{"formula": "NaNSe₃", "sg": "R3̄c", "xc": "r2SCAN+rVV10", "calculated bandgap [eV]": 0.00}
{"formula": "ordered Rb₀.₅Na₀.₅ZnP", "sg": "P3̄m1", "case": "vacancy on the phosphorus sublattice", "xc": "r2SCAN with HSE06 band edges", "remark": "further charges may be stable", "number of singly occupied orbitals in the +2 charge state": 1, "number of singly occupied orbitals in the +1 charge state": 0.00, "number of singly occupied orbitals in the -1 charge state": 2, "number of singly occupied orbitals in the -2 charge state": 1}